* WPt2Cu (space group Cmmm): GGA-PBEsol unit-cell volume 113.4 Å³, number of atoms in the cell 8, volume per atom 14.17 Å³
* Mn3NiN (space group Pm-3m): RPBE (remark: doubtful) cell volume V (5 atoms) 58.79 Å³, volume per atom 11.76 Å³
* CuMg₃NiO₅ (space group Cm): r2SCAN+U unit cell volume (Z = 2) 186.2 Å³, volume per atom 9.310 Å³
* ordered Sc₀.₇₅In₀.₂₅N (space group R3̄m): PET-MAD-S 1.6 (machine-learned potential) unit cell volume (hexagonal axes) 277.9 Å³, number of atoms in the cell 24, volume per atom 11.58 Å³
* Ca4SbTe2Cl (space group I4/mmm): GGA-PBEsol cell volume (16 atoms) 479.5 Å³
* WReO₆ (space group P4/mmm): GGA-PBE cell volume (Z = 1) 111.0 Å³, volume per atom 13.87 Å³
* Ba₂LaPt₂ (space group P3̄m1): LDA unit-cell volume 171.2 Å³, number of formula units Z 1
* ZrZnGa (space group Cmmm): r²SCAN unit-cell volume (Z = 4) 208.2 Å³
* GdZn₃O₄ (space group P1̄): r²SCAN unit-cell volume 422.1 Å³, number of formula units Z 4, volume per atom 13.19 Å³
* MoPt2Co (space group Cmcm): GGA-PBEsol volume of the conventional unit cell (Z = 4) 220.5 Å³, volume per atom 13.78 Å³
* UNi₂Ge₂ (space group I4/mmm): MACE-MPA-0 (machine-learned potential) unit cell volume 160.3 Å³, number of formula units Z 2, volume per atom 16.03 Å³
* MoNiCu (space group P-6m2): EAM (force field) cell volume (3 atoms) 40.60 Å³, volume per atom 13.53 Å³
* CsCaTmBr₆ (space group P312): r2SCAN+rVV10 unit-cell volume 360.8 Å³, number of formula units Z 1, volume per atom 40.09 Å³
* Mg₃La₄Sn (space group R3̄m): r²SCAN unit cell volume (hexagonal axes, Z = 3) 748.9 Å³
* Y2SiSe (space group R-3m): MACE-MPA-0 (machine-learned potential) volume of the conventional unit cell (hexagonal axes) 299.3 Å³, number of formula units Z 3, volume per atom 24.94 Å³
* BeGeAsP (space group Cc): r²SCAN unit cell volume 297.3 Å³, number of formula units Z 4, volume per atom 18.58 Å³
* Mn4Rh3Pd2Cd3 (space group P4/mmm): r²SCAN cell volume (Z = 1) 190.2 Å³
* Cu₃AlP₂ (space group Pmm2): r2SCAN+rVV10 unit cell volume (78 atoms) 1190 Å³
* CaLaMn₂O₆ (space group Pmn2₁): r2SCAN+U conventional cell volume (Z = 2) 224.8 Å³, volume per atom 11.24 Å³
* Ge₂Sb₂Te₅ (space group P1̄): PET-OMat-S (machine-learned potential) unit cell volume 288.7 Å³, number of atoms in the cell 9
* CsRbHOCl (space group P1): SevenNet-l3i5 (machine-learned potential) volume of the conventional unit cell 149.9 Å³, number of formula units Z 1
* VOBr (space group P4/mmm): r2SCAN+rVV10 unit cell volume (Z = 1) 52.26 Å³
* NaCl-type GaN: MACE-MPA-0 (machine-learned potential) unit cell volume 77.55 Å³, number of formula units Z 4
* MgAl2Si10O24 (space group P1): r²SCAN volume of the conventional unit cell 669.3 Å³, number of atoms in the cell 37